Calculated properties

Compound & Symmetry & Functional & Reflectance at 450 nm [%] & Reflectance at 550 nm [%] & Reflectance at 633 nm [%] & Reflectance at 650 nm [%] \\
\hline
Ca3 Cu8 Ga3 & C2/m & r2SCAN meta-GGA & 58 & 64 & 67 & 68 \\
Hf2Ru5B2Sb & P4/mbm & r2SCAN meta-GGA & 51 & 48 & 49 & 49 \\
Ba1 Mg1 Sn1 & P4/nmm & r2SCAN meta-GGA & 46 & 51 & 53 & 52 \\
Ga5 Rh6 Zn1 & Cmmm & r2SCAN meta-GGA & 48 & 47 & 45 & 46 \\
As1 Bi1 Ga2 & P$\bar{4}$m2 & r2SCAN+rVV10 & 40 & 40 & 40 & 41 \\
C1 S3 Sc8 Se3 & R$\bar{3}$m & r2SCAN meta-GGA & 21 & 36 & 46 & 48 \\
La2 Ni3 P1 & Fmmm & r2SCAN meta-GGA & 53 & 56 & 60 & 60 \\
Y4Pd3Al16 & P4/mmm & r2SCAN meta-GGA & 58 & 58 & 57 & 57 \\
C1 Ge6 Nb10 & P$\bar{3}$1m & r2SCAN meta-GGA & 48 & 52 & 59 & 59 \\
Au1 Ca1 La1 Pt1 & F$\bar{4}$3m & r2SCAN meta-GGA & 38 & 45 & 43 & 43 \\
Sb5 Sc6 Sn1 & C2/m & r2SCAN+rVV10 & 43 & 42 & 43 & 43 \\
Ti2IrZn & P4/mmm & r2SCAN meta-GGA & 46 & 57 & 56 & 56 \\
Fe1 O6 Ru3 & Cmmm & r2SCAN+U & 26 & 26 & 38 & 40 \\
B1 Li1 Pt3 & P$\bar{6}$2m & r2SCAN meta-GGA & 56 & 54 & 56 & 57 \\
RhAl4Ge & I41/amd & r2SCAN meta-GGA & 54 & 49 & 48 & 47 \\
LaZn2Ge2 & I4/mmm & r2SCAN meta-GGA & 53 & 55 & 61 & 60 \\
Hf2 N4 Nb1 Sc1 & P2/m & r2SCAN meta-GGA & 57 & 77 & 82 & 82 \\
Y2Ga9Al & P4/mmm & r2SCAN meta-GGA & 79 & 79 & 79 & 79 \\
As1 Ge2 Te3 & Immm & r2SCAN+rVV10 & 85 & 84 & 84 & 83 \\
N1 S3 Se3 Y8 & R$\bar{3}$m & r2SCAN meta-GGA & 40 & 47 & 59 & 60 \\
Ga1 Mn1 Ni1 Zn1 & F$\bar{4}$3m & r2SCAN meta-GGA & 47 & 34 & 41 & 45 \\
Ag3 Au8 In2 & Cmmm & r2SCAN meta-GGA & 64 & 76 & 79 & 78 \\
Sc1 Si1 Sm1 & I4/mmm & r2SCAN meta-GGA & 46 & 48 & 52 & 52 \\
Si5 Sr3 & Cmcm & r2SCAN meta-GGA & 42 & 40 & 38 & 38 \\